First-principles data

r2SCAN run on MgRh₂Zn₂ in C2/m finished: (ρλ)_max (worst transport axis) = 14.3 ×10⁻¹⁶ Ω m²
r2SCAN run on PdPtAuB in R3m finished: (ρλ)_max (worst transport axis) = 20.0 ×10⁻¹⁶ Ω m²
r2SCAN run on YPt₂CuAl in I4̄m2 finished: (ρλ)_max (worst transport axis) = 14.4 ×10⁻¹⁶ Ω m²
r2SCAN run on Ca4In2O in I41/amd finished: (ρλ)_max (worst transport axis) = 206 ×10⁻¹⁶ Ω m²
r2SCAN+rVV10 run on CaSc₄Te₆ in Cmcm finished: (ρλ)_max (worst transport axis) = 271 ×10⁻¹⁶ Ω m²
r2SCAN run on Y₇Ni₁₆ in I4̄2m finished: (ρλ)_max (worst transport axis) = 36.5 ×10⁻¹⁶ Ω m², transport spin polarisation = -11 %
r2SCAN run on YNiSn in P6̄2m finished: (ρλ)_max (worst transport axis) = 39.1 ×10⁻¹⁶ Ω m²
r2SCAN run on SrInIrO6 in P-31c finished: (ρλ)_max (worst transport axis) = 82.9 ×10⁻¹⁶ Ω m², transport spin polarisation = 98 %
r2SCAN run on LaMg₃Ag₂ in C2/m finished: (ρλ)_max (worst transport axis) = 22.4 ×10⁻¹⁶ Ω m²
r2SCAN run on Y₆Pt₅Cu in Immm finished: (ρλ)_max (worst transport axis) = 14.1 ×10⁻¹⁶ Ω m²
r2SCAN run on Y₁₃Sc₃ in Amm2 finished: (ρλ)_max (worst transport axis) = 31.3 ×10⁻¹⁶ Ω m², transport spin polarisation = 23 %
r2SCAN+rVV10 run on Y₆BiSe₄ in Cmcm finished: (ρλ)_max (worst transport axis) = 38.0 ×10⁻¹⁶ Ω m²